First-principles data

Crystal	Symmetry	System	Functional	Remark	Result
InAl2P3	Cc, No. 9	magnesium dopant on an indium site (Mg_{In})	r2SCAN with HSE06 band edges	-	transition level above valence band (0/-1) 0.07 eV; transition level below conduction band (0/-1) 2.25 eV
InS (indium monosulfide)	R3m, No. 160	arsenic dopant on a sulfur site (As_{S}), site 3a at 0 0 0.5	r2SCAN+rVV10 with HSE06 band edges	-	transition level above valence band (0/-1) 0.32 eV; transition level below conduction band (0/-1) 1.34 eV
amorphous ZrO2	-	Ca on Zr's site, mean over sites	r2SCAN meta-GGA	the same calculation in HSE06 failed its lab check; a learned potential made the glass	transition level above valence band (0/-1) 1.27 eV; transition level above valence band (-1/-2) 0.51 eV; transition level above valence band (0/-2) 0.89 eV
BaGa4O7	Pmn21	O vacancy, site 4b at 0.13 0.72 0.86	r2SCAN with HSE06 band edges	further charges may be stable	transition level above valence band (+2/0) 2.65 eV; transition level below conduction band (+2/0) 1.93 eV
monoclinic calcium gallate	-	nitrogen dopant on an oxygen site (N_{O}), site 4e at 0.14 0.74 0.07	HSE06 hybrid DFT	-	transition level above valence band (+3/+2) 0.97 eV; transition level below conduction band (+3/+2) 3.91 eV; transition level above valence band (0/-1) 2.97 eV; transition level below conduction band (0/-1) 1.91 eV
AsSF	P21/m, No. 11	fluorine vacancy (V_{F})	r2SCAN+rVV10 with HSE06 band edges	further charges may be stable	transition level above valence band (+1/0) 1.23 eV; transition level below conduction band (+1/0) 2.22 eV; transition level above valence band (0/-1) 2.30 eV; transition level below conduction band (0/-1) 1.15 eV
Ca2Mg(PO4)2·2H2O	P-1	H vacancy, site 2i at 0.08 0.17 0.68	HSE06 hybrid DFT	-	transition level above valence band (+1/0) 1.17 eV; transition level below conduction band (+1/0) 6.30 eV; transition level above valence band (0/-1) 1.72 eV; transition level below conduction band (0/-1) 5.75 eV
CaSnO3	Pnma	N on O's site, site 8d at 0.2 0.55 0.7	HSE06 hybrid DFT	-	transition level above valence band (+3/+2) 0.89 eV; transition level below conduction band (+3/+2) 3.30 eV; transition level above valence band (+2/0) 1.64 eV; transition level below conduction band (+2/0) 2.55 eV; transition level above valence band (0/-1) 2.57 eV; transition level below conduction band (0/-1) 1.62 eV
W3Se4S2	P-6m2, No. 187	selenium-on-tungsten antisite (Se_{W}), site 2h at 1/3 2/3 0.32	r2SCAN+rVV10 with HSE06 band edges	further charges may be stable; The perfect crystal gains by a distortion that a defect or a carrier set off in another calculation, so it is probably unstable at 0 K, and these numbers are for the undistorted form	transition level above valence band (0/-1) 1.00 eV; transition level below conduction band (0/-1) 0.07 eV
tetragonal barium molybdate	-	interstitial hydrogen (H_{i})	r2SCAN with HSE06 band edges	further charges may be stable	transition level above valence band (+1/-1) 4.32 eV; transition level below conduction band (+1/-1) 1.26 eV
Mg2InPN4	Pmn21, No. 31	carbon dopant on a nitrogen site (C_{N}), site 2a at 0 0.39 0.08	r2SCAN with HSE06 band edges	-	transition level above valence band (+1/0) 0.74 eV; transition level below conduction band (+1/0) 2.48 eV; transition level above valence band (0/-1) 1.99 eV; transition level below conduction band (0/-1) 1.23 eV
AlN (aluminum nitride)	-	complex of a germanium dopant on an aluminum site and a calcium dopant on an aluminum site (Ge_{Al}–Ca_{Al})	PBE0	-	transition level above valence band (+2/+1) 0.47 eV; transition level above valence band (+1/0) 1.03 eV; transition level above valence band (0/-2) 5.52 eV